DFT results

H2NiO2 (P-3m1, No. 164), biaxially strained by +0.75% in the (0001) plane by rev-vdW-DF2 → a-axis length 3.166 Å, unit cell dimension c 4.416 Å [lab value: unstrained H2NiO2 (P-3m1): a = 3.117, c = 4.595 Å]
Au-Hg-In compound Au2HgIn3 (Pn-3m, No. 224) by DFT (r2SCAN) → net magnetic moment μ 0.00 μB per atom
PbSiSe3 (R3m, No. 160), (0001) biaxial strain, ε = -0.8% by DFT (LDA) → average DOS within approximately ±0.2 eV of the Fermi level 0.208 states/eV per atom
Th2USb2As3 (P4/nmm, No. 129) by DFT (r2SCAN) → largest atom-resolved magnetic moment 2.35 μ_B, spin polarization ratio at the Fermi energy (absolute value) 33 %
lithium iron fluoride Li3FeF6 (R-3, No. 148) by hybrid DFT (HSE06) → E_form -2.92 eV/atom
thallium bismuth copper oxide Tl4Bi3Cu3O8 (P1, No. 1) by hybrid DFT (HSE06) → calculated direct band gap 1.89 eV
ZrS2 (P63mc) by r2SCAN+rVV10 → mass per unit volume 3.72 g/cc, signed distance to the hull of all other phases (positive above) -51 meV atom⁻¹, cohesive energy 5.84 eV/atom [lab value: ZrS2 (P-3m1): cohesive energy = 5.98 eV per atom (heats of formation); ZrS2 (hexagonal, P-3m1): density = 3.87 g/cm³]
sodium scandium selenide NaSc4Se5 (R3m, No. 160), wavelength: 633, thickness: 200 by DFT-PBEsol → minimum plasma frequency over polarization directions 1.16 eV, middle principal plasma frequency normalised by the highest 1, reflectance (633 nm) 13 %, −ε_1/ε_2 at 633 nm 0.00, CIELAB L* 51, CIELAB a* -6
lanthanum magnesium antimonide LaMg3Sb3 (R-3, No. 148) by r2SCAN+rVV10 → calculated band gap 1.02 eV
WOBr3 (P4_2nm, No. 102) by DFT (r2SCAN) → average volume per atom 27.1 Å3/atom
Gd3O4Br (P4/mmm, No. 123) by r2SCAN+rVV10 → mass per unit volume 7.35 g/cc, cohesive energy 6.68 eV/atom
barium strontium chloride Ba3Sr2Cl9 (P-4, No. 81), non-spin-polarized by r2SCAN+rVV10 → mass per unit volume 3.49 g/cc, cohesive energy 4.42 eV/atom
hexagonal CsAlF4 by hybrid DFT (HSE06) → E_form -3.50 eV/atom
YbB2S4 (I422, No. 97) by r2SCAN+rVV10 → mass per unit volume 4.46 g/cc, signed distance to the hull of all other phases (positive above) 33 meV atom⁻¹, cohesive energy 4.93 eV/atom
ordered Ta0.5Nb0.5B (P-6m2, No. 187), keeping the TaNbC2 lattice by DFT-PBEsol → calculated band gap 0.00 eV
Mg-Pt-Cd compound Mg2PtCd (Fm-3m, No. 225) by DFT (r2SCAN) → solar absorptivity of a planar surface 23 %, −ε_1/ε_2 at 633 nm 0.44, reflectance (633 nm) 67 %, light transmittance τ_v of a layer of thickness 10 nm under daylight illumination 20 %, variation of reflectance R with polarisation at 633 nm 0 points, middle principal plasma frequency normalised by the highest 1
fcc Ga by r2SCAN+rVV10 → mass per unit volume 6.60 g/cc, cohesive energy 2.91 eV/atom, total density of states (TDOS) at E_F 0.398 per eV per atom [lab value: Ga (Cmce): density = 5.9 g/cm³ (298 K, rounded value); Ga (orthorhombic, Cmce): cohesive energy = 2.81 eV per atom]
CoCrS2 (R-3m) by DFT-PBE → mass per unit volume 5.04 g/cc, signed distance to the hull of all other phases (positive above) 282 meV atom⁻¹, cohesive energy 4.12 eV/atom, total density of states (TDOS) at E_F 0.45 per eV per atom
ytterbium magnesium arsenide YbMg2As2 (P-3m1, No. 164) by DFT (r2SCAN) → mass per unit volume 5.42 g/cc, signed distance to the hull of all other phases (positive above) -92 meV atom⁻¹, cohesive energy 3.35 eV/atom, total density of states (TDOS) at E_F 0.14 per eV per atom
Cs2Sr(O2)2 (I-42d, No. 122) by DFT (r2SCAN) → r2SCAN electronic dielectric constant 3.03
beta-Ga2O3 by DFT-PBEsol → static dielectric constant ε_0 11.8 [lab value: static permittivity = 10 (β, monoclinic)]
CsCuSe4 (P-1) by DFT (r2SCAN) → average volume per atom 31.5 Å3/atom
Heusler LuPd2In by DFT (r2SCAN) → B_0 124 GPa
IrTeCl (C2/m, No. 12) by r2SCAN+rVV10 → E_form -0.45 eV/atom